Sb2S3 (P21/c) by r2SCAN+rVV10 → average vibrational frequency of the antimony atoms 115 cm-1, average vibrational frequency of the sulfur atoms 219 cm-1
Cd3Te2S (P3m1) by r2SCAN+rVV10 (remark: without LO-TO splitting) → highest phonon wavenumber at q = 0 (without LO–TO splitting) 267 cm-1